DFT results

AgPdTa₃ (space group No. 107) by r2SCAN => unscreened Drude plasma energy 4.25 eV, lowest principal unscreened plasma frequency 2.64 eV, energy of the lowest-lying plasmon 12.83 eV, solar absorptance of an opaque sample 42 %, daylight transmittance of a 10 nm film 19 %, width of the photon-energy range with hyperbolic dispersion 0.00 eV
Ag₄Rb₃Cl₉ (space group No. 166) by r²SCAN+rVV10 => volume per atom 26.2 Å³/atom
C₁₂H₁₆CdN₂O₈ (space group No. 12), under 1.5 GPa pressure by rVV10 => CBM effective mass 1.83 m_0
ordered Mg₀.₅Cd₀.₅Te (space group No. 160), Cd-site vacancy, under the most favorable growth conditions for the defect by r²SCAN+rVV10 with HSE06 band edges (remark: further charges may be stable) => ΔEf(q = +2) with the Fermi energy at the VBM 1.66 eV, ΔEf(q = 0) with the Fermi energy at the VBM 2.27 eV, ΔEf(q = -1) with the Fermi energy at the VBM 2.45 eV, ΔEf(q = -2) with the Fermi energy at the VBM 3.60 eV
AlPt₇Ca₂Si₃ (space group No. 119) by r2SCAN => computed band gap with SOC 0.00 eV
Ga₂Be₂O₅ (space group No. 46), (100) surface by r2SCAN (remark: may be polar) => γ_surf 2.41 J m-2
ScPtZn2 (space group Fm-3m) by r2SCAN => ε′(633 nm) 2.7, ε2 at 633 nm 23
SnPbAg₂F₈ (space group No. 10) by r2SCAN => CBM effective mass 0.95 m_0
Sn₃Hf₂Se₁₀ (space group No. 164) by rev-vdW-DF2 => directional harmonic mean hole mass ⟨1/mh*⟩⁻¹ 0.561 m_0
non-crystalline Al–Y–Hf–O (23 at.% Al, 10.9 at.% Y, 5.1 at.% Hf and 61 at.% O) by r2SCAN (remark: a learned potential made the glass) => static relative permittivity 13.132
Pt₂TaS₃Se₃ (space group No. 8) by r²SCAN+D3(BJ) => shortest Ta nearest-neighbour distance 2.329 Å, longest Ta bond length in the first coordination shell 3.033 Å
Co₂₁Ge₀.₅W₁.₅B₆ (space group No. 225), random mixed crystal by r2SCAN => mixing energy per atom (ΔE_mix) -1.7 meV per atom, ΔH_mix/[x(1 − x)] -0.128 eV per shared site, net spin magnetic moment per atom 0.85 μB per atom, ρ 9.53 g/cc, relative volume of mixing ΔV_mix/V_Vegard 0.1 %
ZrPdF₆ (space group No. 148), temperature: 300 K by r2SCAN => phonon thermal conductivity 3.2 W/m-K, lattice thermal conductivity κ_pure of isotopically pure material 3.2 W/m-K, polycrystalline lattice thermal conductivity (100 nm grain size) 2.7 W/m-K, lattice thermal diffusivity 1.4 mm²/s, isochoric heat capacity per unit volume 2.30 MJ/(m³ K), heat-capacity-weighted anharmonic linewidth (% of frequency) 4.4
Sn₂TiO₄ (space group No. 135), (110) surface by r2SCAN => γ_surf 0.27 J m-2
AuLa₆Ge₂ (space group No. 71) by r2SCAN => spin contribution to the total magnetic moment with SOC 0.35 μB per formula unit
Ta₆Sr₃Si₄O₂₆ (space group No. 189), temperature: 300 K by r2SCAN => cubic force at classical thermal amplitudes (% of harmonic) 14, percentage contribution of four-phonon processes to the scattering of heat-carrying phonons 18, percent of lattice heat conduction due to interband phonon tunneling 51
PtFe₂ (space group No. 194) by r2SCAN => net magnetization 1.97 μB per atom
non-crystalline B–Al–Si–O (15.8 at.% B, 15.4 at.% Al, 7.3 at.% Si and 61.5 at.% O) by r²SCAN+rVV10 (remark: a learned potential made the glass) => harmonic phonon specific heat at 500 K 1.08 J/g·K, harmonic phonon specific heat at 600 K 1.15 J/g·K
SnPd₉Sc₂ (space group No. 123) by r2SCAN => Sn 5p electron count per atom (filled states) 2.4, band center ε_5p − EF of occupied Sn states -4.28 eV
Zn₃Pd₄La₂ (space group No. 64) by r2SCAN => width of the photon-energy range with hyperbolic dispersion 0.00 eV, average interband ε₂ between 800 and 2500 nm 43
SnHgTl₂S₄ (space group No. 5) by HSE06 (remark: doubtful) => CBM effective mass 0.53 m_0
Ag2GaGeTe4 (space group I-4), Al substituting for Ga, 1 in 4 by r²SCAN+rVV10 (remark: doubtful: it includes the strain energy of another functional's geometry) => ΔE_sub -0.39 eV
MnTiHf (space group No. 38) by r2SCAN => volume per atom 17.5 Å³/atom
Ce₂TlS₆ (space group No. 71) by r²SCAN+rVV10 => computed band gap with SOC 0.00 eV
ZnCu₂GeSeS₃ (space group No. 8) by HSE06 => computed band gap Eg 1.39 eV
Hf₃Se₂ (space group No. 194) by r²SCAN+rVV10 => bulk modulus K 133 GPa
GdLa₁₅O₂₄ (space group No. 5), temperature: 300 K by r2SCAN => cubic force at classical thermal amplitudes (% of harmonic) 15, percentage contribution of four-phonon processes to the scattering of heat-carrying phonons 3, percent of lattice heat conduction due to interband phonon tunneling 10
Ag₂AsPSe₄ (space group No. 1), hole carriers by r²SCAN+SOC => Seebeck coefficient S at T = 600 K and doping concentration 1e+18 cm⁻³ 735 μV K⁻¹, Seebeck coefficient S at T = 600 K and doping concentration 1e+19 cm⁻³ 537 μV K⁻¹, Seebeck coefficient S at T = 600 K and doping concentration 1e+20 cm⁻³ 340 μV K⁻¹, Seebeck coefficient S at T = 600 K and doping concentration 1e+21 cm⁻³ 153 μV K⁻¹
Sn₂CoSc₂ (space group No. 141) by r2SCAN => volume-normalized absorption cross section of a small nanosphere in water (400–700 nm) 12 μm²/μm³, volume-normalized absorption cross section of a small nanosphere in water (700–1350 nm) 3.9 μm²/μm³
ZrRh (space group Cmcm) by r2SCAN => interband ε2 at 0.5 eV 66, interband ε2 at 0.75 eV 35, interband ε2 at 1 eV 23, interband ε2 at 1.25 eV 20, interband ε2 at 1.5 eV 20, interband ε2 at 2 eV 22
C₂₁H₁₄O₅ (space group No. 2) by r²SCAN+rVV10 => E_hull 221 meV per atom, cohesive energy 5.43 eV atom⁻¹, ρ 1.60 g/cc
cubic Si(110) with an orthorhombic SrBi₂Ta₂O₉(100) overlayer, lattice match 2 by r²SCAN+rVV10 => shortest interatomic distance across the interface 1.65 Å